DFT results

Crystal & Symmetry & Method & Remark & Result \\
\hline
HfOsBe$_2$ & Fm$\bar{3}$m & r²SCAN & - & cell volume (Z = 4) 200.8 Å³; volume per atom 12.55 Å³ \\
Sr$_2$MgAg & P4/mmm & PET-OMat-S (machine-learned potential) & - & cell volume (Z = 1) 133.6 Å³ \\
VFeP & Pnma & PBEsol & - & cell volume (12 atoms) 134.7 Å³ \\
ordered SnCl$_{1.5}$Br$_{0.5}$ & Cmcm & LDA & - & cell volume (24 atoms) 733.6 Å³ \\
Zn$_5$SSe$_3$Te & Imm2 & PBEsol & - & cell volume (20 atoms) 454.7 Å³; volume per atom 22.73 Å³ \\
CaIn$_2$Ge$_2$ & P$\bar{3}$m1 & PET-OMat-S (machine-learned potential) & - & cell volume (5 atoms) 129.4 Å³; volume per atom 25.88 Å³ \\
half-Heusler MgNiSb & - & revTPSS & - & cell volume 217.2 Å³; number of formula units Z 4; volume per atom 18.10 Å³ \\
SiO$_2$ & P2$_1$ & non-SCC DFTB (tight binding) & - & cell volume (Z = 4) 166.9 Å³ \\
Cd3PbSeTe3 & R3m & PBEsol & - & cell volume (hexagonal axes, 24 atoms) 840.3 Å³; volume per atom 35.01 Å³ \\
Heusler Ru$_2$MnGa & - & SCAN & - & cell volume (Z = 4) 208.3 Å³ \\
VSe$_4$Br & C2/c & r2SCAN+rVV10 & - & cell volume (24 atoms) 574.3 Å³ \\
Li$_2$Al & C2/m & N12 & - & cell volume 191.7 Å³; number of formula units Z 4 \\
CaZr$_2$N$_2$ & P$\bar{3}$m1 & r²SCAN & - & cell volume 79.20 Å³; number of formula units Z 1; volume per atom 15.84 Å³ \\
simple cubic Bi & - & PBE+D4 & - & cell volume 34.23 Å³; number of atoms in the cell 1; volume per atom 34.23 Å³ \\
BiGaO$_2$S & P4mm & LDA & - & cell volume 77.97 Å³; number of atoms in the cell 5 \\
GeSi$_5$ & P3m1 & PBEsol & - & cell volume 122.7 Å³; number of formula units Z 1 \\
IrPt4 & I4/m & MACE-MPA-0 (machine-learned potential) & - & cell volume (Z = 2) 153.4 Å³; volume per atom 15.34 Å³ \\
zinc blende SrO & - & LDA & - & cell volume 164.2 Å³; number of atoms in the cell 8 \\
CaPbO3 & Pnma & r²SCAN & - & cell volume 273.6 Å³; number of atoms in the cell 20 \\
Hf$_2$ZrNi$_2$Pd$_2$As$_4$ & Pm & r²SCAN & - & cell volume 187.1 Å³; number of atoms in the cell 11; volume per atom 17.01 Å³ \\
CsKS2 & Imm2 & GAM & - & cell volume (8 atoms) 319.3 Å³; volume per atom 39.91 Å³ \\
Sr$_2$ZrSnO$_6$ & P4/mmm & PBEsol & - & cell volume (10 atoms) 137.6 Å³ \\
IrN$_2$ & P2$_1$/c & MACE-MPA-0+D3(BJ) (machine-learned potential) & doubtful & cell volume (12 atoms) 109.8 Å³ \\
ZrNb$_2$MoB$_4$ & C2/m & r²SCAN & - & cell volume (16 atoms) 199.0 Å³ \\
Nb3SbS6 & P-62m & r²SCAN & - & cell volume (10 atoms) 205.2 Å³ \\
Ba$_2$ZrTaO$_6$ & Fm$\bar{3}$m & r²SCAN & - & cell volume 571.2 Å³; number of atoms in the cell 40; volume per atom 14.28 Å³ \\
YAl$_3$N$_4$ & P3m1 & LDA & - & cell volume (Z = 1) 94.29 Å³; volume per atom 11.79 Å³ \\
TaNb & Cmme & HSE06 & - & cell volume 143.8 Å³; number of formula units Z 4 \\
AlGeBr5 & Cc & r2SCAN+rVV10 & - & cell volume (Z = 4) 927.4 Å³ \\
W3O4Cl8 & P1 & r2SCAN+rVV10 & - & cell volume 331.5 Å³; number of formula units Z 1 \\
KTaO3 & Cmmm & PBEsol & - & cell volume (20 atoms) 266.1 Å³ \\
ordered CdS$_{0.2}$Se$_{0.8}$ & R3m & MACE-MPA-0 (machine-learned potential) & - & cell volume (hexagonal axes, 30 atoms) 883.3 Å³ \\